Compound  Space group  Theory  Remark  Result
Sr$_2$Mg$_2$SiGe  P4mm  r2SCAN meta-GGA  -  conventional cell volume 155.9 Å³; number of formula units Z 1
lead thiosilicate  P2$_1$/m  HSE06 hybrid DFT  -  volume of the unit cell (Z = 2) 354.5 Å³; volume per atom 25.32 Å³
W$_5$Co  Cmmm  HSE06 hybrid DFT  doubtful  unit cell volume 182.9 Å³; number of atoms in the cell 12
Sr$_2$InAu$_3$Ge$_4$  P$\bar{4}$m2  GGA-PBEsol  -  conventional cell volume 216.6 Å³; number of atoms in the cell 10; volume per atom 21.66 Å³
YAg$_7$Ga$_5$  Imm2  r2SCAN meta-GGA  -  unit cell volume 456.0 Å³; number of atoms in the cell 26
Na$_2$PbGeCl$_6$  R3  vdW-DF3-opt2  -  cell volume V (hexagonal axes) 801.4 Å³; number of atoms in the cell 30
TaWTe  P4/nmm  r2SCAN+rVV10  -  unit cell volume 123.8 Å³; number of atoms in the cell 6
CuSiSb$_2$  P4/mmm  GGA-PBEsol  -  unit cell volume (4 atoms) 77.89 Å³